At the Meep, on r2SCAN with the gap of HSE06 level, Sn6TiO8 (space group P2_1/c) shows a wire-grid polarisation extinction ratio for 248 nm light of 29.5 dB and a 248 nm transmittance as a wire-grid polarizer of 44 %.